First-principles data

We ran r²SCAN+U and HSE06 on Ca$_{2}$CrO$_{3}$(PO$_{4}$) [No. 8] and found that its maximum e$_{31}$,f is 1.08 C/m² and its maximum harvesting FOM (e$_{31}$,f)²/(ε_0ε_r) is 11.4 GPa.